First-principles data

compound & symmetry & functional & result \\
\hline
AuPt$_{2}$ & I4/mmm, No. 139 & DFT (r2SCAN) & imaginary part of the interband dielectric function at 3 eV 11; imaginary part of the interband dielectric function at 5 eV 4.8 \\
ordered Ni$_{2}$Sb$_{0.5}$As$_{0.5}$ & Imma, No. 74 & DFT (r2SCAN) & imaginary part of the interband dielectric function at 3 eV 11; imaginary part of the interband dielectric function at 5 eV 10 \\
AlZn$_{2}$Au$_{8}$ & C2/m, No. 12 & DFT (r2SCAN) & imaginary part of the interband dielectric function at 3 eV 7.7; imaginary part of the interband dielectric function at 5 eV 4.4 \\
Al$_{5}$Ni$_{2}$Ti$_{4}$ & P2/m, No. 10 & DFT (r2SCAN) & imaginary part of the interband dielectric function at 3 eV 14; imaginary part of the interband dielectric function at 5 eV 12 \\
Ti2NbP & Pnma & DFT (r2SCAN) & imaginary part of the interband dielectric function at 3 eV 17; imaginary part of the interband dielectric function at 5 eV 9.1 \\
BiPtCa$_{4}$ & C2/c, No. 15 & DFT (r2SCAN) & imaginary part of the interband dielectric function at 3 eV 7.8; imaginary part of the interband dielectric function at 5 eV 4.9 \\
ordered BaGa$_{1.5}$Al$_{2.5}$ & P$\bar{4}$m2, No. 115 & DFT (r2SCAN) & imaginary part of the interband dielectric function at 3 eV 17; imaginary part of the interband dielectric function at 5 eV 4.4 \\
Ir$_{5}$Y$_{6}$ & Immm, No. 71 & DFT (r2SCAN) & imaginary part of the interband dielectric function at 0.5 eV 71; imaginary part of the interband dielectric function at 0.75 eV 52; imaginary part of the interband dielectric function at 1 eV 50; imaginary part of the interband dielectric function at 1.25 eV 39; imaginary part of the interband dielectric function at 1.5 eV 21; imaginary part of the interband dielectric function at 2 eV 9.4 \\
ZnPt$_{5}$Ta$_{4}$ & P4/mmm, No. 123 & DFT (r2SCAN) & imaginary part of the interband dielectric function at 0.5 eV 49; imaginary part of the interband dielectric function at 0.75 eV 30; imaginary part of the interband dielectric function at 1 eV 35; imaginary part of the interband dielectric function at 1.25 eV 36; imaginary part of the interband dielectric function at 1.5 eV 34; imaginary part of the interband dielectric function at 2 eV 27 \\
CeRuSi & P4/nmm & DFT (r2SCAN) & imaginary part of the interband dielectric function at 3 eV 13; imaginary part of the interband dielectric function at 5 eV 9.1 \\
SrAu5 & R32 & DFT (r2SCAN) & imaginary part of the interband dielectric function at 0.5 eV 15; imaginary part of the interband dielectric function at 0.75 eV 33; imaginary part of the interband dielectric function at 1 eV 65; imaginary part of the interband dielectric function at 1.25 eV 45; imaginary part of the interband dielectric function at 1.5 eV 21; imaginary part of the interband dielectric function at 2 eV 11 \\
Y$_{8}$Ge$_{3}$Se$_{4}$S & R$\bar{3}$m, No. 166 & DFT (r2SCAN) & imaginary part of the interband dielectric function at 3 eV 7.7; imaginary part of the interband dielectric function at 5 eV 6.8 \\